At the DFT-r2SCAN level, tetragonal LaOsGe in #129 shows a unit-cell volume of 134.0 Å³ and a number of formula units Z of 2.
According to DFT-r2SCAN, cubic TiCoNiZn in #216 has a unit-cell volume (16 atoms) of 193.1 Å³.
According to LAK, trigonal Hg₂BeTe₃ in #164 has a unit-cell volume of 164.3 Å³ and a number of atoms in the cell of 6.
According to MACE-MPA-0 (machine-learned potential), PbS2O5 in P21/c (remark: doubtful: it relaxed to a cell whose proportions differ from the given one's by over 8%) has a unit-cell volume of 581.7 Å³, a number of atoms in the cell of 32 and a volume per atom of 18.18 Å³.
According to DFT-r2SCAN, rhombohedral Sr₂AgO₂F in #166 has a unit-cell volume (hexagonal axes) of 346.0 Å³, a number of formula units Z of 3 and a volume per atom of 19.22 Å³.
At the r2SCAN+D4 level, hexagonal HgF₂ in #189 shows a unit-cell volume of 114.4 Å³ and a number of formula units Z of 3.
At the BEEF-vdW level, Ba2AuO2Br in R-3m shows a unit-cell volume (hexagonal axes, 18 atoms) of 510.1 Å³.
According to DFT-PBEsol, orthorhombic AuSi in #62 has a unit-cell volume (Z = 4) of 146.7 Å³.
According to DFT-HSE06, Mg3InGe8 in R-3m has a unit-cell volume (hexagonal axes) of 780.9 Å³ and a number of formula units Z of 3.
According to DFT-r2SCAN, orthorhombic Sr₂GdO₄ in #55 has a unit-cell volume of 225.2 Å³ and a number of atoms in the cell of 14.
According to DFT-PBEsol, tetragonal SrAl in #139 has a unit-cell volume (Z = 8) of 467.0 Å³.
According to DFT-r2SCAN, tetragonal RbCaFe₄P₄ in #123 has a unit-cell volume of 177.1 Å³ and a number of formula units Z of 1.
According to DFT-r2SCAN, Rb2TiBrCl5 in I4mm has a unit-cell volume of 514.3 Å³ and a number of atoms in the cell of 18.
According to DFT-r2SCAN, La2Zr3N4 in R-3m has a unit-cell volume (hexagonal axes) of 432.3 Å³, a number of atoms in the cell of 27 and a volume per atom of 16.01 Å³.
At the vdW-DF level, hexagonal SrAuAs in #187 shows a unit-cell volume of 81.62 Å³ and a number of formula units Z of 1.
At the DFT-PBEsol level, hexagonal TiRe₂ in #194 shows a unit-cell volume of 190.8 Å³ and a number of formula units Z of 4.
At the DFT-r2SCAN level, rhombohedral CaPa₂CO₄ in #166 shows a unit-cell volume (hexagonal axes, Z = 3) of 346.1 Å³ and a volume per atom of 14.42 Å³.
According to DFT-r2SCAN, tetragonal KBrO₄ in #88 has a unit-cell volume of 392.2 Å³, a number of formula units Z of 4 and a volume per atom of 16.34 Å³.
According to DFT-r2SCAN, RhSb in P63/mmc has a unit-cell volume of 76.64 Å³ and a number of atoms in the cell of 4.
According to DFT-r2SCAN, hexagonal PtTe in #194 has a unit-cell volume (Z = 2) of 87.51 Å³.
According to r2SCAN+rVV10, LiSr2AgO4 in P4/mmm has a unit-cell volume of 109.3 Å³ and a number of atoms in the cell of 8.
According to PET-OMat-S (machine-learned potential), D019 Ni₃Sn has a unit-cell volume (Z = 2) of 103.2 Å³ and a volume per atom of 12.90 Å³.
At the DFT-HSE06 level, hexagonal Sc₃Pd₂Ga₃Si in #189 shows a unit-cell volume (9 atoms) of 156.9 Å³.
At the DFT-r2SCAN level, monoclinic Ni₉N in #12 shows a unit-cell volume of 204.2 Å³, a number of formula units Z of 2 and a volume per atom of 10.21 Å³.